crystal; symmetry; functional; remark; result
orthorhombic Sr3Ir; Cmcm, no. 63; r²SCAN; -; net magnetic moment 0.00 μB per formula unit
calcite-type titanium(III) borate; -; r²SCAN; the magnetic order is undecided; magnetic moment 1.0 μB/formula unit
orthorhombic BeSbF5; Pna21, no. 33; r2SCAN+rVV10; -; magnetic moment per formula unit 0.00 μB
orthorhombic Fe3Ni5; Cmmm, no. 65; r²SCAN; -; total spin moment 12.36 μB/formula unit
monoclinic In2AlTe3; C2/m, no. 12; r2SCAN+rVV10; -; total magnetic moment 0.00 μB per formula unit
orthorhombic Li4MnB2O6; Pnnm, no. 58; r²SCAN; other calculations of this phase find no net moment; total spin moment per formula unit 4.99 μB
Cs3Rh2Cl9; P63/mmc; r2SCAN+rVV10; -; net magnetic moment 0.00 μB per formula unit
rhombohedral La4PdCu2Si3HCl; R3m, no. 160; r²SCAN; -; total spin moment per formula unit 0.00 μB